triclinic MnSb3(PO4)6 in P1, #1 / r2SCAN+U and HSE06 (remark: signs depend on the cell's orientation) / e21 component of the piezoelectric stress tensor: 0.03 C/m² / e22 component of the piezoelectric stress tensor: -0.01 C/m² / e23 component of the piezoelectric stress tensor: 0.04 C/m² / e24 component of the piezoelectric stress tensor: -0.09 C/m² / e25 component of the piezoelectric stress tensor: -0.08 C/m² / e26 component of the piezoelectric stress tensor: -0.02 C/m²
monoclinic TiV2O6 in Cm, #8 / r2SCAN+U and HSE06 (remark: signs depend on the cell's orientation) / e11 component of the piezoelectric stress tensor: 0.82 C/m² / e12 component of the piezoelectric stress tensor: -1.44 C/m² / e13 component of the piezoelectric stress tensor: 1.36 C/m² / e15 component of the piezoelectric stress tensor: -1.00 C/m² / e24 component of the piezoelectric stress tensor: 0.27 C/m² / e26 component of the piezoelectric stress tensor: -0.27 C/m²